OsBr₃Cl₂ in P-1, #2 by r2SCAN+rVV10 → density-of-states mass of conduction electrons 7.2 m_e, effective density of states in the conduction band at 300 K 4.8e+20 cm⁻³, spacing of the two lowest conduction bands in the spin channel of the CBM 0.01 eV, hole eff. mass 2.1 m_e, hole density-of-states effective mass 5.1 m_e, effective DOS N_v (T = 300 K) 2.9e+20 cm⁻³
Rb₄In₂S₅ in P-1, #2 by r2SCAN+rVV10 → density-of-states mass of conduction electrons 0.35 m_e, effective density of states in the conduction band at 300 K 5.1e+18 cm⁻³, energy separation to the next conduction band 0.92 eV, hole eff. mass 6.9 m_e, hole density-of-states effective mass 5.6 m_e, effective DOS N_v (T = 300 K) 3.3e+20 cm⁻³
In₂TiO₃ in Pnma, #62 by r2SCAN+U → density-of-states mass of conduction electrons 0.88 m_e, effective density of states in the conduction band at 300 K 2.1e+19 cm⁻³, energy separation to the next conduction band 0.26 eV, hole eff. mass 2.0 m_e, hole density-of-states effective mass 5.5 m_e, effective DOS N_v (T = 300 K) 3.3e+20 cm⁻³
KTlMoCl₆ in P-31c, #163 by r2SCAN+U+rVV10 → density-of-states mass of conduction electrons 5.2 m_e, effective density of states in the conduction band at 300 K 3e+20 cm⁻³, spacing of the two lowest conduction bands in the spin channel of the CBM 1.16 eV, hole eff. mass 3.1 m_e, hole density-of-states effective mass 3.9 m_e, effective DOS N_v (T = 300 K) 1.9e+20 cm⁻³
TlSr₂Al₂F₁₁ in I4/mmm, #139 by r2SCAN meta-GGA → density-of-states mass of conduction electrons 4.8 m_e, effective density of states in the conduction band at 300 K 2.7e+20 cm⁻³, energy separation to the next conduction band 0.93 eV, hole eff. mass 17 m_e, hole density-of-states effective mass 24 m_e, effective DOS N_v (T = 300 K) 2.9e+21 cm⁻³
Ca5Co2Sc2O12 in C2 by r2SCAN+U → density-of-states mass of conduction electrons 18 m_e, effective density of states in the conduction band at 300 K 1.9e+21 cm⁻³, spacing of the two lowest conduction bands in the spin channel of the CBM 0.00 eV, hole eff. mass 7.3 m_e, hole density-of-states effective mass 7.1 m_e, effective DOS N_v (T = 300 K) 4.8e+20 cm⁻³
Sr₃CoNb₂O₉ in C2/m, #12 by r2SCAN+U → density-of-states mass of conduction electrons 0.90 m_e, effective density of states in the conduction band at 300 K 2.2e+19 cm⁻³, spacing of the two lowest conduction bands in the spin channel of the CBM 0.22 eV, hole eff. mass 8.6 m_e, hole density-of-states effective mass 10 m_e, effective DOS N_v (T = 300 K) 8.1e+20 cm⁻³
KPb₂CuF₈ in P-1, #2 by r2SCAN meta-GGA → density-of-states mass of conduction electrons 10 m_e, effective density of states in the conduction band at 300 K 8.3e+20 cm⁻³, energy separation to the next conduction band 4.65 eV, hole eff. mass 3.3 m_e, hole density-of-states effective mass 3.7 m_e, effective DOS N_v (T = 300 K) 1.8e+20 cm⁻³